Calculations on Zn3Sb2 [#113] with r²SCAN yield a bulk modulus B of 52 GPa.
With PET-OMAD-S+D3(BJ) (machine-learned potential), we obtain for chalcopyrite AgGaSe2 (+0.8% uniaxial deformation along [110]) a lowest optical phonon frequency at Γ (imaginary shown as negative) of 13.00 cm^-1.
Calculations on Al_Si in BaSiF6 [#166] with HSE06 (remark: further charges may be stable) yield a (0/−1) thermodynamic transition level above the valence band edge of 1.09 eV and a (0/−1) thermodynamic transition level below the conduction band edge of 9.07 eV.
Calculations on La4RhInGe4 [C2/m] with r²SCAN yield a 5d-projected local density of states at the Fermi level per eV per lanthanum atom of 0.64, a 4f-projected local density of states at the Fermi level per eV per lanthanum atom of 0.075, a 4d-projected local density of states at the Fermi level per eV per rhodium atom of 0.66, a 5s-projected local density of states at the Fermi level per eV per indium atom of 0.15, a 5p-projected local density of states at the Fermi level per eV per indium atom of 0.21 and a 4s-projected local density of states at the Fermi level per eV per germanium atom of 0.029.
With HSE06, we obtain for Cu2TeS [#115] a calculated band-gap energy of 0.0 eV.
Calculations on Ba3Fe2WO9 [#186] with r²SCAN+U yield a bulk modulus B of 129 GPa.
With r²SCAN+rVV10, we obtain for P63/mmc Ti(0001) on top of R-3m CaGa2As2(10-14) a shortest interfacial contact distance of 2.52 Å and an interface dipole Δ of 1.28 eV.
Calculations on a dilute solid solution of zirconium in hexagonal Mn3Sn [#194] with r²SCAN (remark: it replaces Mn) yield a solution energy at the solubility limit of 0.64 eV, a volume difference relative to the pure host of 9.5 Å³ per solute atom and a magnetic moment of the solute atom of 0.5 μ_B.